First-principles data

Ta<sub>2</sub>Co<sub>3</sub>Au<sub>2</sub> (R-3m, No. 166)
functional: r2SCAN meta-GGA
avg. Im ε<sub>inter</sub> for λ from 800 to 2500 nm: 40

HfTi<sub>3</sub>N<sub>4</sub> (Pm-3m, No. 221)
functional: r2SCAN meta-GGA
volume: 10.1 Å^3/atom

H<sub>2</sub>FePO<sub>5</sub> (C2/c, No. 15), Mn substituting for Fe (Mn<sub>Fe</sub>), 1 out of 4
functional: HSE06 hybrid DFT
remark: not the ground state
calculated max. energy gap near E<sub>F</sub>: 3.402 eV
calculated highest occupied to lowest unoccupied eigenvalue gap: 3.402 eV
total magnetic moment per cell: 19 μB
maximum local spin moment: 4.183 μB

Li9NTe3 (Pm-3m)
functional: PBE0-1/3
volume: 16.9 Å^3/atom

Ba<sub>2</sub>Sr<sub>3</sub>Ca<sub>2</sub> (C2/m, No. 12)
functional: r2SCAN meta-GGA
magnitude of C<sub>Q</sub>(Ca): 0.179 MHz
highest Ca NQR frequency: 0.038 MHz

NaBiSe2 (Fd-3m)
functional: r²SCAN+rVV10
net magnetization: 0.00 μB per atom

L12 NiPt<sub>3</sub> (Pm-3m, No. 221)
functional: MACE-MPA-0 (machine-learned potential)
frequency of the lowest Γ-point optical mode (negative values denote imaginary frequencies): 109.9 cm⁻¹

PtCuAu (I4mm, No. 107)
functional: r2SCAN meta-GGA
L*: 84
a* coordinate in CIELAB color space: 0.00
CIELAB b* (+ yellow, − blue): 8
C* (CIELAB color): 8

Be<sub>2</sub>(PO<sub>4</sub>)(OH)·2H<sub>2</sub>O (P2<sub>1</sub>/c, No. 14)
functional: r²SCAN+rVV10
mean Bader effective charge Q<sub>B</sub> of Be: 1.77 e
mean Bader effective charge Q<sub>B</sub> of H: 0.65 e
mean Bader effective charge Q<sub>B</sub> of P: 3.90 e
mean Bader effective charge Q<sub>B</sub> of O: -1.53 e

Mg<sub>2</sub>Hf<sub>2</sub>AsP<sub>3</sub> (Pm, No. 6)
functional: optB86b-vdW
electronic density of states near the Fermi level (within about 0.2 eV): 0.172 states/eV per atom

CuCdGaTe<sub>3</sub> (Cm, No. 8)
functional: MACE-MPA-0 (machine-learned potential)
ΔH<sub>f</sub>: -0.36 eV/atom

GdCuO3 (Pnma)
functional: r2SCAN meta-GGA
number of electrons in occupied 5d states per Gd atom: 1.2
VBM-referenced center of mass of the occupied Gd 5d partial DOS: -2.89 eV
number of electrons in occupied 4f states per Gd atom: 7.1
VBM-referenced center of mass of the occupied Gd 4f partial DOS: -2.36 eV
number of electrons in occupied 3d states per Cu atom: 9.0
VBM-referenced center of mass of the occupied Cu 3d partial DOS: -2.98 eV